First-principles data

Q: What does DFT (r2SCAN) give for Ge4Y5 (Cmce, orthorhombic)?
A: The absorption of a small sphere in water (400 to 700 nm) is 16 μm²/μm³ and the absorption of a small sphere in water (700 to 1350 nm) is 5.9 μm²/μm³.